Formula; Symmetry; Functional; Result
ZrGeO4 (zirconium orthogermanate); I4_1/amd; r2SCAN; "unit cell volume 282.7 Å³; number of formula units Z 4"
W2IrCu; Cmmm; optB88-vdW; "cell volume V 117.2 Å³; number of atoms in the cell 8"
C2H8CuMoN2O4; P2_1/c; r2SCAN+rVV10; "unit cell volume 653.0 Å³; number of atoms in the cell 72"
Li2HgSnSe4; Pc; r2SCAN+rVV10; "cell volume V 416.5 Å³; number of formula units Z 2; volume per atom 26.03 Å³"